First-principles data

compound; symmetry; method; volume per atom [Å^3/atom]
monoclinic CNbTa; Cm, #8; HISS; 13.7